First-principles data

RbCuI2Cl6 (P-1) was studied in r2SCAN+rVV10, where its rubidium electric field gradient (V_zz) equals 2.47 ×10²¹ V/m², its (V_xx − V_yy)/V_zz at the Rb site equals 0.45, its absolute value of eQV_zz/h at the rubidium nucleus equals 7.98 MHz, its highest-frequency Rb NQR line equals 4.13 MHz, its copper electric field gradient (V_zz) equals -13.5 ×10²¹ V/m² and its (V_xx − V_yy)/V_zz at the Cu site equals 0.23.